Computed values

## Ti6O in P-31c
r2SCAN meta-GGA results
cell volume V: 213.9 Å³
number of formula units Z: 2
volume per atom: 15.28 Å³

## CaFe2AsN in #63
DFT (PBEsol) results
cell volume V (Z = 4): 258.4 Å³

## Nb4In3 in #139
DFT (PBEsol) results
cell volume V: 271.1 Å³
number of atoms in the cell: 14
volume per atom: 19.36 Å³

## FePt3Cu2 in #123
HSE12s results
cell volume V: 82.72 Å³
number of formula units Z: 1

## ZrTiCu in P4/mmm
EAM (force field) results
remark: doubtful: it relaxed to a cell whose proportions differ from the given one's by over 8%
cell volume V (Z = 2): 101.7 Å³
volume per atom: 16.94 Å³

## Ba2TiSi2O8 in #100
HSE06 hybrid DFT results
cell volume V: 383.0 Å³
number of formula units Z: 2
volume per atom: 14.73 Å³

## TiCoSi in Pnma
r2SCAN meta-GGA results
cell volume V (Z = 4): 154.4 Å³

## Ir2YO6 in #162
HSE06 hybrid DFT results
cell volume V: 111.3 Å³
number of formula units Z: 1

## Y3RhGa3Si2 in P-62m
SOGGA results
cell volume V (9 atoms): 165.5 Å³

## TlSbF8 in Amm2
DFT-LDA results
remark: doubtful: it relaxed to a cell whose proportions differ from the given one's by over 8%
cell volume V: 253.1 Å³
number of formula units Z: 2
volume per atom: 12.66 Å³

## LaYTi in #129
r2SCAN meta-GGA results
cell volume V (6 atoms): 176.2 Å³
volume per atom: 29.36 Å³

## Co2NiSi6 in P-3m1
DFT-LDA results
cell volume V: 111.6 Å³
number of formula units Z: 1

## AsSb3STe5 in #160
rVV10 results
cell volume V (hexagonal axes, 30 atoms): 938.7 Å³
volume per atom: 31.29 Å³

## Y3Sc3C2 in #5
r2SCAN meta-GGA results
cell volume V (Z = 2): 361.0 Å³

## ScCuS2 in #166
SevenNet-0 (machine-learned potential) results
cell volume V (hexagonal axes, 12 atoms): 262.8 Å³

## Ba2Ag2S2Se in C2/m
SevenNet-l3i5 (machine-learned potential) results
cell volume V: 406.3 Å³
number of formula units Z: 2
volume per atom: 29.02 Å³

## Ta4NbRe5 in #6
r2SCAN meta-GGA results
cell volume V: 493.8 Å³
number of formula units Z: 3
volume per atom: 16.46 Å³

## InGa4AlAs3N3 in #1
DFT (PBEsol) results
cell volume V: 200.8 Å³
number of atoms in the cell: 12
volume per atom: 16.73 Å³

## CaZnOS in #186
r2SCAN0 results
cell volume V (Z = 2): 137.8 Å³
volume per atom: 17.22 Å³

## Zr2CuSi2PSe in #129
r2SCAN+rVV10 results
cell volume V (14 atoms): 231.7 Å³

## RhAg2Zn3 in #65
r2SCAN meta-GGA results
cell volume V: 355.0 Å³
number of atoms in the cell: 24

## C in Fd-3m
rev-vdW-DF2 results
cell volume V (8 atoms): 45.44 Å³
volume per atom: 5.680 Å³

## Sr2BiPO6 in #36
HSE06 hybrid DFT results
cell volume V (40 atoms): 644.3 Å³

## Na2HgSnCl6 in #146
DFT (PBEsol) results
cell volume V (hexagonal axes): 788.5 Å³
number of atoms in the cell: 30

## In5SnSb2AsTe in #1
MACE-MPA-0 (machine-learned potential) results
cell volume V: 351.3 Å³
number of formula units Z: 1
volume per atom: 35.13 Å³

## W3MoSe4Te4 in #6
PBE+D3(BJ) results
cell volume V: 264.9 Å³
number of formula units Z: 1

## HfTiNbPd in #99
SOGGA11 results
cell volume V: 72.20 Å³
number of formula units Z: 1
volume per atom: 18.05 Å³

## La12Ni23Rh36Cu in P-6m2
r2SCAN meta-GGA results
cell volume V (72 atoms): 1153 Å³

## hexagonal perovskite BaNiO3
r2SCAN meta-GGA results
cell volume V: 132.1 Å³
number of formula units Z: 2

## CaRhFeP2 in #22
DFT (PBEsol) results
cell volume V (Z = 4): 294.4 Å³

## Ba2Ag3In4Ga in #115
r2SCAN meta-GGA results
cell volume V (Z = 1): 267.6 Å³

## Sc3Ru2Ni in P4/mmm
vdW-DF2 results
cell volume V: 103.6 Å³
number of atoms in the cell: 6
volume per atom: 17.27 Å³